First-principles data

With HSE06 with r2SCAN's spin-orbit shift, we obtain for the 2D heterostructure HfSSe/MoSeTe (remark: unreliable, as it has next to no gap) a calculated E<sub>g</sub>(MoSeTe) of 1.59 eV and a calculated E<sub>g</sub>(HfSSe) of 1.41 eV.

Calculations on interstitial Sn in SnO (Pmn21) with HSE06 (remark: further charges may be stable) yield a (+2/+1) defect level above the top of the valence band of 1.13 eV, a (+2/+1) defect level below the bottom of the conduction band of 0.95 eV, a (+1/0) defect level above the top of the valence band of 1.41 eV and a donor ionization energy (+1/0) of 0.67 eV.

Calculations on electrons in CuAlCOCl4 (P-1) with HSE06 + SOC (remark: The electrons are so heavy that they may hop rather than move in bands, which the calculation assumes) yield a S at carrier concentration 1e+18 cm⁻³ and T = 900 K of -840 uV/K, a S at carrier concentration 1e+19 cm⁻³ and T = 900 K of -642 uV/K, a S at carrier concentration 1e+20 cm⁻³ and T = 900 K of -443 uV/K and a S at carrier concentration 1e+21 cm⁻³ and T = 900 K of -243 uV/K.

Calculations on a native O interstitial (O<sub>i</sub>) in anatase TiO<sub>2</sub> with DD-RSH-CAM (remark: further charges may be stable) yield a PL FWHM (300 K, electron capture, initial charge +3) of 0.91 eV.

With r2SCAN+rVV10, we obtain for KGaCl<sub>4</sub> (Pnna) a lattice vibrational free energy at 50 K of 29 meV atom⁻¹, a lattice vibrational free energy at 100 K of 23 meV atom⁻¹, a lattice vibrational free energy at 200 K of -2 meV atom⁻¹, a lattice vibrational free energy at 298 K of -37 meV atom⁻¹, a lattice vibrational free energy at 600 K of -187 meV atom⁻¹ and a lattice vibrational free energy at 1000 K of -444 meV atom⁻¹.

Calculations on Ba2CuAmO6 (I4/m) with r2SCAN+U yield a calculated minimum vertical gap between the valence and conduction bands of 0.61 eV and a calculated band-gap energy (incl. SOC) of 0.52 eV.

Calculations on a C-for-B substitution (C<sub>B</sub>) (3-fold site) in YNiB<sub>4</sub> (I4/mmm) (1 in 16) with PBEsol yield a substitution energy E<sub>sub</sub> of 0.81 eV.

Calculations on GdY<sub>3</sub>O<sub>6</sub> (C2) (at 300 K) with r2SCAN yield a median free path ℓ of the phonons that carry heat of 140 nm, a κ-weighted median phonon speed of 3.1 km/s and a median lifetime of heat-carrying phonons of 35 ps.

Calculations on K<sub>2</sub>LiVO<sub>4</sub> (C2/m) with GW (G₀W₀@r2SCAN) yield a calculated minimum vertical gap between the valence and conduction bands of 7.07 eV, a quasiparticle weight at the valence band maximum of 0.76 and a quasiparticle weight at the conduction band minimum of 0.77.

With r2SCAN+rVV10, we obtain for cubic ScPt<sub>3</sub>(100)/cubic AlSb(100) a minimum interfacial distance of 2.41 Å and an interface dipole barrier of -0.167 eV.

With PBEsol, we obtain for Ga<sub>3</sub>AlP<sub>2</sub>Sb<sub>2</sub> (Cmm2) a Hill-averaged shear modulus G<sub>H</sub> of 37.96 GPa, a Hill Young's modulus E<sub>H</sub> of 95.44 GPa, a Poisson's ratio ν<sub>H</sub> in the Hill approximation of 0.257, a theoretical Vickers hardness (H<sub>v</sub>, empirical model) of 5.732 GPa and a polycrystalline longitudinal elastic wave velocity v<sub>l</sub> of 4.998 km/s.

Calculations on Ba<sub>4</sub>SbTe<sub>2</sub> (I4<sub>1</sub>/amd) with r2SCAN+rVV10 yield an electronic DOS at the Fermi energy of 0.25 per eV per atom.